Calculated properties

Within MACE-MPA-0 (machine-learned potential), CaF2-type PtGa₂ is found to have a conventional cell volume of 216.9 Å³ and a number of atoms in the cell of 12.

Rb₂HfF₆ (Fm3̄m) was studied in r²SCAN, where its volume of the unit cell equals 680.8 Å³ and its number of atoms in the cell equals 36.

Within GGA-PBE, Cr₃AuGe₆ (C2/m) is found to have a unit cell volume (20 atoms) of 349.2 Å³.

Within GGA-PBEsol, Mg₄Ag₃Al (P4/mmm) is found to have a unit-cell volume (Z = 1) of 144.1 Å³.

CsBe₂MnCl₈ (P1̄) was studied in r2SCAN+U+rVV10, where its volume of the unit cell (Z = 1) equals 282.0 Å³ and its volume per atom equals 23.50 Å³.

ZnCd₃Se₈ (R3̄) was studied in DFT-LDA, where its cell volume V (hexagonal axes, 36 atoms) equals 811.3 Å³.

Within GAM, Co₂NiSn (P4/mmm) (remark: doubtful) is found to have a unit-cell volume (4 atoms) of 53.05 Å³.

Within rev-vdW-DF2, HfZrSe₂Te₂ (P2/m) is found to have a volume of the conventional unit cell of 166.1 Å³ and a number of formula units Z of 1.